* monoclinic Ga6 In1 Sn2 (C2/m): r²SCAN unscreened Drude plasma energy 5.43 eV, lowest principal unscreened plasma frequency 4.71 eV, lowest plasmon energy 13.04 eV, Q<sub>LSP</sub> (−ε′/ε″) at 633 nm 0.83, solar-weighted absorptance of an optically thick sample 21 %, VLT (10 nm film) 10 %
* rhombohedral C1 Hf1 N1 Nb1 (R3m): r²SCAN unscreened Drude plasma energy 6.43 eV, lowest principal unscreened plasma frequency 4.88 eV, lowest plasmon energy 18.64 eV, Q<sub>LSP</sub> (−ε′/ε″) at 633 nm 0.85, solar-weighted absorptance of an optically thick sample 35 %, VLT (10 nm film) 44 %
* orthorhombic Ir1 Sb1 Sc1 (Pnma): r²SCAN unscreened Drude plasma energy 3.51 eV, lowest principal unscreened plasma frequency 2.64 eV, lowest plasmon energy 18.36 eV, solar-weighted absorptance of an optically thick sample 50 %, VLT (10 nm film) 32 %, hyperbolic spectral bandwidth Δ(ħω) 0.00 eV
* tetragonal In5 Nd1 Rh1 (P4/mmm): r²SCAN unscreened Drude plasma energy 4.88 eV, lowest principal unscreened plasma frequency 4.14 eV, lowest plasmon energy 12.28 eV, solar-weighted absorptance of an optically thick sample 40 %, VLT (10 nm film) 17 %, hyperbolic spectral bandwidth Δ(ħω) 0.00 eV
* monoclinic Au2 Sb2 Sr1 (P2<sub>1</sub>/m): r²SCAN+rVV10 unscreened Drude plasma energy 3.91 eV, lowest principal unscreened plasma frequency 2.30 eV, lowest plasmon energy 11.79 eV, solar-weighted absorptance of an optically thick sample 48 %, VLT (10 nm film) 27 %, hyperbolic spectral bandwidth Δ(ħω) 0.00 eV
* hexagonal Ca1 In1 Ir1 (P-62m): r²SCAN unscreened Drude plasma energy 3.75 eV, lowest principal unscreened plasma frequency 3.42 eV, lowest plasmon energy 5.01 eV, Q<sub>LSP</sub> (−ε′/ε″) at 633 nm 0.08, solar-weighted absorptance of an optically thick sample 39 %, VLT (10 nm film) 20 %
* monoclinic Co1 P1 Zr1 (P2<sub>1</sub>/m): r²SCAN unscreened Drude plasma energy 1.87 eV, lowest principal unscreened plasma frequency 1.44 eV, lowest plasmon energy 20.45 eV, solar-weighted absorptance of an optically thick sample 47 %, VLT (10 nm film) 21 %, hyperbolic spectral bandwidth Δ(ħω) 0.00 eV
* orthorhombic Ag1 Au1 Ca1 Zn2 (Imm2): r²SCAN unscreened Drude plasma energy 6.07 eV, lowest plasmon energy 8.50 eV, Q<sub>LSP</sub> (−ε′/ε″) at 633 nm 1.8, solar-weighted absorptance of an optically thick sample 22 %, VLT (10 nm film) 36 %, hyperbolic spectral bandwidth Δ(ħω) 0.00 eV
* tetragonal Ca2 Y1 Zn1 (P4mm): r²SCAN unscreened Drude plasma energy 2.32 eV, lowest plasmon energy 10.71 eV, Q<sub>LSP</sub> (−ε′/ε″) at 633 nm 0.96, solar-weighted absorptance of an optically thick sample 38 %, VLT (10 nm film) 45 %, hyperbolic spectral bandwidth Δ(ħω) 0.00 eV
* tetragonal Al1 Ga1 Pd2 Sr1 (P4/nmm): r²SCAN unscreened Drude plasma energy 5.01 eV, lowest principal unscreened plasma frequency 3.16 eV, lowest plasmon energy 11.79 eV, Q<sub>LSP</sub> (−ε′/ε″) at 633 nm 1.3, solar-weighted absorptance of an optically thick sample 26 %, VLT (10 nm film) 39 %
* tetragonal Pd6 Sn1 Te2 (I4mm): r²SCAN unscreened Drude plasma energy 3.46 eV, lowest principal unscreened plasma frequency 1.81 eV, lowest plasmon energy 14.36 eV, Q<sub>LSP</sub> (−ε′/ε″) at 633 nm 0.50, solar-weighted absorptance of an optically thick sample 37 %, VLT (10 nm film) 26 %
* CaCu4Au8 (I4/mmm): r²SCAN unscreened Drude plasma energy 5.45 eV, lowest principal unscreened plasma frequency 4.84 eV, Q<sub>LSP</sub> (−ε′/ε″) at 633 nm 1.3, solar-weighted absorptance of an optically thick sample 27 %, VLT (10 nm film) 39 %, hyperbolic spectral bandwidth Δ(ħω) 0.00 eV
* Ag2InAl2 (P4/mbm): r²SCAN unscreened Drude plasma energy 6.47 eV, lowest plasmon energy 12.52 eV, Q<sub>LSP</sub> (−ε′/ε″) at 633 nm 0.99, solar-weighted absorptance of an optically thick sample 21 %, VLT (10 nm film) 13 %, hyperbolic spectral bandwidth Δ(ħω) 0.00 eV
* cubic Ca2 Rh1 (Fm-3m): r²SCAN unscreened Drude plasma energy 3.77 eV, lowest plasmon energy 0.81 eV, interband absorption edge 0.72 eV, transparency window width above the plasmon energy 0.00 eV, Q<sub>LSP</sub> (−ε′/ε″) at 633 nm 0.24, solar-weighted absorptance of an optically thick sample 49 %
* orthorhombic Ca3 In1 Zn2 (Cmmm): r²SCAN unscreened Drude plasma energy 5.72 eV, lowest principal unscreened plasma frequency 5.49 eV, lowest plasmon energy 11.50 eV, Q<sub>LSP</sub> (−ε′/ε″) at 633 nm 0.36, solar-weighted absorptance of an optically thick sample 32 %, VLT (10 nm film) 35 %
* monoclinic As2 Ba1 Ni3 (C2/m): r²SCAN unscreened Drude plasma energy 2.83 eV, lowest principal unscreened plasma frequency 1.73 eV, lowest plasmon energy 12.95 eV, Q<sub>LSP</sub> (−ε′/ε″) at 633 nm 0.02, solar-weighted absorptance of an optically thick sample 48 %, VLT (10 nm film) 39 %